| Formula | Space group | Case | Functional | Remark | Result |
|---|---|---|---|---|---|
| Cs$_{2}$Pa$_{3}$PuO$_{12}$ | R$\bar{3}$m | - | DFT-r2SCAN | - | calculated E$_{gap}$ 1.8 eV |
| InGa$_{3}$As$_{4}$ | P$\bar{4}$3m | gallium vacancy | r2SCAN+rVV10 with HSE06 band edges | - | emission FWHM at 300 K for electron capture in charge state -1 0.22 eV |
| Ge$_{5}$Si$_{11}$ | P1 | silicon vacancy, 1a site (1.0, 0.5, 0.5), most favorable growth conditions for the defect | r2SCAN with HSE06 band edges | further charges may be stable | defect formation energy ΔH$_{D}$,q (q = +2, E$_{F}$ = E$_{V}$) 3.38 eV; defect formation energy ΔH$_{D}$,q (q = +1, E$_{F}$ = E$_{V}$) 3.14 eV; defect formation energy ΔH$_{D}$,q (q = 0, E$_{F}$ = E$_{V}$) 3.13 eV; defect formation energy ΔH$_{D}$,q (q = -1, E$_{F}$ = E$_{V}$) 3.95 eV |
| Sc3Pd2Ga4 | P-6 | - | PET-OMAD-S (machine-learned potential) | - | arithmetic mean of the Voigt and Reuss shear moduli 41.99 GPa; E$_{VRH}$ 110.5 GPa; elastic stiffness constant C$_{11}$ 170.0 GPa; elastic stiffness constant C$_{12}$ 56.39 GPa; elastic stiffness constant C$_{13}$ 91.52 GPa; elastic stiffness constant C$_{33}$ 100.8 GPa |
| shandite-type Co$_{3}$Sn$_{2}$S$_{2}$ | - | - | DFT-r2SCAN | - | average QTAIM atomic volume of Co 11.5 Å3; average QTAIM atomic volume of Sn 18.5 Å3; average QTAIM atomic volume of S 18.1 Å3 |
| amorphous 64HfO$_{2}$·36ZrO$_{2}$ | - | - | r2SCAN+rVV10 | a learned potential made the glass | harmonic lattice specific heat C$_{V}$ at 500 K 0.374 J/(g K); harmonic lattice specific heat C$_{V}$ at 600 K 0.386 J/(g K) |
| V$_{5}$W$_{5}$Cr$_{2}$ | C2/m | - | DFT-r2SCAN | - | net magnetization 0.0 μB/atom |
| Li$_{2}$LaPd$_{2}$ | Fmmm | - | DFT-PBEsol | - | volume per atom 19 A^3/atom |
| LiHgBr$_{3}$ | Cmc2$_{1}$ | - | DFT-HSE06 | - | calculated E$_{gap}$ 2.9 eV |
| Pd3AsP3Se2 | Pbcn | - | DFT-r2SCAN | - | bulk modulus B 89 GPa |
| Sc2Zn3 | I4/mmm | - | DFT-r2SCAN | - | largest local moment 0.16 Bohr magnetons; magnetization 0.00 T; unsigned degree of spin polarisation at E$_{F}$ 0.00 %; E(lowest non-FM order) − E(FM) -5 meV per magnetic atom |
| MgNb$_{2}$O$_{6}$ | Pbcn | hydrogen at an interstitial site | r2SCAN with HSE06 band edges | - | zero-phonon line energy E$_{ZPL}$ for capture of a hole by the defect with charge 0 4.21 eV; lattice relaxation energy for hole capture by the 0 charge state 0.67 eV; avg. phonon energy (h⁺ capture at q = 0) 84 meV; lower bound on the electron–phonon coupling strength (Huang–Rhys S) for hole capture at defect charge 0 7.9; classical barrier ΔE$_{b}$ for non-radiative hole capture in the 0 charge state 4.66 eV; luminescence band maximum for radiative capture of a hole by the defect with charge 0 3.54 eV |